Simulation summary

CH2N5Rb in Pnma by HSE06 -> theoretical Eg^dir 5.54 eV, theoretical band gap in the presence of spin-orbit coupling 5.54 eV
BaCoIrCu in Cm, no. 8 by r2SCAN+rVV10 -> DOS near EF (about ±0.4 eV) 0.582 states/eV per atom, spin polarization near the Fermi level -13.31 %, largest single-site spin moment (m_max) 1.835 Bohr magnetons
LiNdTiO4 in P4/nmm, no. 129 by r2SCAN -> highest polar LO phonon frequency 883 cm^-1
ZrSeS in R3m, 4 + 4 superlattice by r2SCAN -> theoretical bandgap 0.47 eV; vs experimental value: ZrSeS (P-3m1): band gap = 1.46 eV (single crystal, n-type, approximate)
Ca2MoO5 in C2, no. 5, conduction electrons by r2SCAN+SOC (remark: The electrons are so heavy that they may hop rather than move in bands, which the calculation assumes) -> 900 K Seebeck coefficient when doped to 1e+18 carriers per cubic centimeter -875 uV/K, 900 K Seebeck coefficient when doped to 1e+19 carriers per cubic centimeter -676 uV/K, 900 K Seebeck coefficient when doped to 1e+20 carriers per cubic centimeter -478 uV/K, 900 K Seebeck coefficient when doped to 1e+21 carriers per cubic centimeter -280 uV/K
AgGa(SeO4)2 in C2/m by r2SCAN -> elastic modulus c11 89.9 GPa, elastic modulus c12 49.9 GPa, elastic modulus c13 27.8 GPa, elastic modulus c22 185 GPa, elastic modulus c23 41.7 GPa, elastic modulus c33 66.7 GPa
MgCu3 in I4/mmm by r2SCAN -> formation energy from the elements -0.03 eV per atom
ScZr9In2 in P4/mmm, no. 123 by r2SCAN -> lightness in the CIE L*a*b* color space 80, CIE 1976 a* coordinate 4, color parameter b* 3, colour coordinate C* (CIELAB) 5
Fe3Pd12Zn in P4/mmm, no. 123 by r2SCAN -> magnetization M 0.86 Bohr magnetons per atom
InGaZnO4 (IGZO) in P2/m, no. 10, W on the In site (WIn), an ordered alloy by HSE06 (remark: shallow levels aren't counted) -> lowest charge at which the defect is stable 1 e
LiBi3O4I2 in Amm2, no. 38 by HSE06 -> theoretical bandgap 2.68 eV
Na3Au2Sn4 in C2/m, no. 12 by r2SCAN -> absorptive part ε2 of the interband dielectric function averaged from 800 to 2500 nm 14